Task: estimate the r2SCAN result for Ca3In3Mg2 in No. 71.
Answer: density of electronic states at εF 0.35 per eV per atom

Task: estimate the r2SCAN result for AgCu2Ir8Pt in No. 44.
Answer: heat of formation 0.25 eV/atom

Task: estimate the r2SCAN result for BNaPt3 in No. 191.
Answer: reflectance (λ = 450 nm) 59 %, reflectance (λ = 550 nm) 59 %, reflectance (λ = 633 nm) 63 % and reflectance (λ = 650 nm) 64 %

Task: estimate the r2SCAN result for La3YO6 in R-3.
Answer: net magnetization 0.00 μB per atom

Task: estimate the HSE06 + SOC result for MoO2Br2 in Cc.
Answer: thermopower S at 900 K (undoped, direction of second-highest electrical conductivity) -440 μV K⁻¹ and intrinsic Seebeck coefficient along the least conductive principal axis at 900 K 1115 μV K⁻¹

Q: What does r2SCAN give for Cu3O4Zr in No. 2?
A: The largest site-resolved magnetic moment is 0.60 μ_B, the μ0M is 0.00 T, the magnitude of the spin polarisation P at the Fermi energy is 0.00 % and the magnetic energy difference ΔE = E_other − EFM (lowest-energy other order) is -32 meV per magnetic atom.

Task: estimate the r2SCAN result for Ca4HfN4 in No. 2.
Answer: density of states effective mass for electrons 0.44 m_0, effective conduction band density of states (300 K) 7.3e+18 cm⁻³, energy offset of the second conduction band from the first 0.74 eV, hole effective mass mh* 2.7 m_0, hole density-of-states effective mass 3.1 m_0 and effective density of states for holes at T = 300 K 1.4e+20 cm⁻³

Task: estimate the r2SCAN result for Ga3N5Sr3 in No. 2 (at T = 600 K).
Answer: lattice thermal conductivity along the a axis 2.0 W m-1 K-1, b-direction phonon thermal conductivity kph 1.9 W m-1 K-1 and lattice thermal conductivity along the c axis 2.2 W m-1 K-1

Task: estimate the r²SCAN with HSE06's shift result for a-Si0.75B0.25O1.507N0.245 (remark: a learned potential made the glass).
Answer: calculated Tauc optical gap 5.827 eV and refractive index at 633 nm 1.529

Q: What does r²SCAN+rVV10 give for ordered Rb0.2Na0.8Br in No. 12?
A: The Rb 4p orbital occupancy per atom is 6.0, the occupied Rb 4p band centre relative to the VBM is -8.76 eV, the Br 4p orbital occupancy per atom is 5.7 and the occupied Br 4p band centre relative to the VBM is -0.78 eV.

Task: estimate the r2SCAN result for Ir3RuSi2 in No. 26.
Answer: imaginary dielectric function ε2 (interband only) at 3 eV 20 and imaginary dielectric function ε2 (interband only) at 5 eV 11

Q: What does HSE06 give for magnesium at the aluminum position in Al2InSb3 in No. 9 (4a position with (x, y, z) = (0.0, 0.25, 0.5))?
A: The transition level ε(-1/0) measured from the VBM is 0.03 eV and the transition level ε(-1/0) measured down from the CBM is 1.59 eV.

Q: What does r2SCAN give for B2Fe2Ni in No. 127?
A: The σ_abs/V for a small spherical nanoparticle in water at λ = 400–700 nm is 14 μm²/μm³ and the σ_abs/V for a small spherical nanoparticle in water at λ = 700–1350 nm is 5.3 μm²/μm³.

Task: estimate the HSE06+D3 result for C4Cl3CoO4Si in No. 146 (at 4.5 gigapascals).
Answer: volume 15.6 Å³ per atom

Q: What does r2SCAN give for a random substitutional alloy of SiGeON2 in No. 36?
A: The heat of formation is -1.23 eV/atom.

Q: What does r2SCAN give for Ag2Ge4La3Rh2 in No. 71?
A: The L* value is 72, the CIE a* is -1, the yellowness (b*) is 3 and the colour coordinate C* (CIELAB) is 3.

Task: estimate the rVV10 result for phosphorus at the sulfur position (site 4 of 8) in S8SnTa2W in No. 1 (site fraction 1/16).
Answer: average DOS within approximately ±0.4 eV of the Fermi level 0.322 states/eV per atom

Task: estimate the r²SCAN+rVV10 result for amorphous 80ZnO·20HfO2 (remark: a learned potential made the glass).
Answer: harmonic heat capacity at 500 K 0.468 kJ/(kg K) and harmonic heat capacity at 600 K 0.480 kJ/(kg K)

Q: What does r2SCAN give for CaCuMg in No. 63?
A: The N_3d(EF) of Ca in states/(eV·Ca atom) is 0.53 and the N_3d(EF) of Cu in states/(eV·Cu atom) is 0.052.

Q: What does r2SCAN give for AuLa12Ni6 in No. 204?
A: The La 5d orbital occupancy per atom is 2.3, the occupied La 5d band center relative to the Fermi level is -1.60 eV, the La 4f orbital occupancy per atom is 0.2, the occupied La 4f band center relative to the Fermi level is -1.46 eV, the Ni 3d orbital occupancy per atom is 8.8 and the occupied Ni 3d band center relative to the Fermi level is -2.13 eV.

Task: estimate the LDA result for Nb3S7TeW in No. 6 (at 4.5 gigapascals).
Answer: average DOS within approximately ±0.4 eV of the Fermi level 0.615 states/eV per atom

Q: What does r2SCAN give for Be3Co on amorphous SiO2 (remark: a learned potential made the glass)?
A: The effective work function is 3.86 eV, the Φm,vac (separated metal slab) is 4.11 eV and the unrelaxed work of adhesion is 1.81 J m⁻².

Q: What does PBE0 give for orthorhombic perovskite O3ScTb?
A: The heat of formation is -3.73 eV/atom.

Task: estimate the PBEsol result for BeHg4SeTe4 in No. 160.
Answer: heat of formation -0.14 eV/atom

Task: estimate the HSE06 result for Mn6O12W in No. 148.
Answer: largest site-resolved magnetic moment 3.31 μ_B, μ0M 0.00 T and magnetic energy difference ΔE = E_other − EFM (lowest-energy other order) -6 meV per magnetic atom

Q: What does HSE06 give for the lithium interstitial in 3C-CSi?
A: The transition level ε(0/+1) measured down from the CBM is 0.04 eV.

Task: estimate the r2SCAN result for Al3Au2Ca in No. 12.
Answer: reflectance (λ = 450 nm) 46 %, reflectance (λ = 550 nm) 53 %, reflectance (λ = 633 nm) 64 % and reflectance (λ = 650 nm) 65 %

Q: What does r2SCAN give for a neutral strontium-site vacancy in tetragonal O7Ru2Sr3 (4e site (0, 0, 0.18), under Sr-rich conditions)?
A: The unrelaxed formation energy E_f is 6.41 eV and the ΔM_net is 1.9 μ_B.

Task: estimate the r²SCAN+rVV10 result for Pm-3n V3Sb(110) on Pm-3m NdCd(110).
Answer: W_sep 2.83 J m⁻², shortest distance across the interface 2.64 angstrom and junction contact potential 0.323 eV

Task: estimate the r2SCAN result for orthorhombic RuTe2.
Answer: mass-specific heat capacity at 300 K 0.201 kJ/(kg K)

Q: What does HSE06 give for BaHfLa3O12ScY2 in No. 2?
A: The calculated band-gap energy is 5.98 eV.

Q: What does r2SCAN give for HNpSi in No. 63?
A: The distance between the nearest neptunium and hydrogen atoms is 2.31 angstrom and the distance between nearest silicon atoms is 2.39 angstrom.